Computed values

Calculations on AlB4N5 (R3m, rhombohedral) with GFN1-xTB (tight binding) yield a conventional cell volume (hexagonal axes) of 208.0 Å³, a number of formula units Z of 3 and a volume per atom of 6.934 Å³. With r2SCAN+U, we obtain for LiGdCu2F8 (I422, tetragonal) a conventional cell volume (Z = 2) of 286.3 Å³ and a volume per atom of 11.93 Å³. Calculations on TaWGe2 (R-3m) with GGA-PBE yield a conventional cell volume (hexagonal axes, Z = 3) of 211.9 Å³. With r2SCAN+rVV10, we obtain for PtTeClF (P-1, triclinic) a conventional cell volume of 167.2 Å³ and a number of atoms in the cell of 8. With SevenNet-0 (machine-learned potential), we obtain for alpha-quartz-type GaAsO4 a conventional cell volume (18 atoms) of 262.9 Å³. With GGA-PBEsol, we obtain for B2 ScRu (Pm-3m) a conventional cell volume of 31.83 Å³ and a number of formula units Z of 1. Calculations on LuCuO2 (R-3m) with r²SCAN yield a conventional cell volume (hexagonal axes, Z = 3) of 173.6 Å³. Calculations on K2LiRhCl6 (Fm-3m, cubic) with r2SCAN+rVV10 yield a conventional cell volume of 911.6 Å³, a number of atoms in the cell of 40 and a volume per atom of 22.79 Å³. With r2SCAN+rVV10, we obtain for Ge3Te2Se (Cm, monoclinic) a conventional cell volume (12 atoms) of 308.5 Å³. With SevenNet-l3i5 (machine-learned potential), we obtain for cubic BaTiO3 a conventional cell volume of 65.68 Å³ and a number of formula units Z of 1. Calculations on Sr3VN3 (Cmcm, orthorhombic) with GGA-PBEsol yield a conventional cell volume (Z = 4) of 512.5 Å³ and a volume per atom of 18.30 Å³. Calculations on Ti2NiCN2 (P3m1, trigonal) with MACE-MPA-0 (machine-learned potential) yield a conventional cell volume of 55.93 Å³ and a number of atoms in the cell of 6. Calculations on HfB12 (Fm-3m) with GGA-PBEsol yield a conventional cell volume of 396.8 Å³ and a number of atoms in the cell of 52. With AM05, we obtain for YZrFeAl3 (R3m) a conventional cell volume (hexagonal axes, Z = 3) of 314.5 Å³. Calculations on LuMoO4 (P-1) with r²SCAN yield a conventional cell volume of 151.0 Å³ and a number of formula units Z of 2. Calculations on ordered In0.25Al0.75As0.25Sb0.75 (R3m, rhombohedral) with SevenNet-l3i5 (machine-learned potential) yield a conventional cell volume (hexagonal axes) of 721.8 Å³ and a number of atoms in the cell of 24. Calculations on AcPd2Al (Cmcm, orthorhombic) with r²SCAN yield a conventional cell volume of 385.9 Å³ and a number of atoms in the cell of 16. Calculations on CsLi2Sb (Cmcm) with r2SCAN+rVV10 yield a conventional cell volume (16 atoms) of 535.5 Å³ and a volume per atom of 33.47 Å³. With GAM, we obtain for TaIrGe (P-42m, tetragonal) a conventional cell volume (Z = 4) of 222.1 Å³ and a volume per atom of 18.50 Å³. Calculations on Na2TlPO4 (I-42m, tetragonal) with r²SCAN yield a conventional cell volume (16 atoms) of 230.4 Å³. With r²SCAN, we obtain for CsZnPdF6 (Imma, orthorhombic) a conventional cell volume of 590.4 Å³ and a number of formula units Z of 4. Calculations on Pd8Li (I4/mmm, tetragonal) with r2SCAN+rVV10 yield a conventional cell volume (Z = 2) of 259.3 Å³. Calculations on SrIrZn2 (Cm, monoclinic) with r²SCAN yield a conventional cell volume (8 atoms) of 176.7 Å³. Calculations on Fe3Si4O12 (P-1) with r2SCAN+U+rVV10 yield a conventional cell volume (19 atoms) of 225.2 Å³. Calculations on SnSeTe (Pm, monoclinic) with PBE+D3(BJ) yield a conventional cell volume of 333.2 Å³, a number of formula units Z of 4 and a volume per atom of 27.77 Å³. With HISS, we obtain for Zr2CrTi2Mn (Cmcm) (remark: doubtful: it relaxed to a cell whose proportions differ from the given one's by over 8%) a conventional cell volume (24 atoms) of 407.1 Å³. With optB88-vdW, we obtain for La2CoPtC (P4/mmm) a conventional cell volume of 101.6 Å³ and a number of atoms in the cell of 5. With r²SCAN, we obtain for KMgAs (P4/nmm, tetragonal) a conventional cell volume of 160.6 Å³ and a number of atoms in the cell of 6. With r²SCAN, we obtain for Sc6Zn5Ga (Cmmm) a conventional cell volume of 443.8 Å³, a number of atoms in the cell of 24 and a volume per atom of 18.49 Å³. Calculations on LaScPd4 (Cmcm) with r²SCAN yield a conventional cell volume of 458.6 Å³ and a number of formula units Z of 4. With GGA-PBEsol, we obtain for fluorite-type Al2Cu (Fm-3m, cubic) a conventional cell volume of 189.0 Å³, a number of formula units Z of 4 and a volume per atom of 15.75 Å³. With rev-vdW-DF2, we obtain for hcp Dy (P63/mmc) a conventional cell volume (2 atoms) of 61.04 Å³.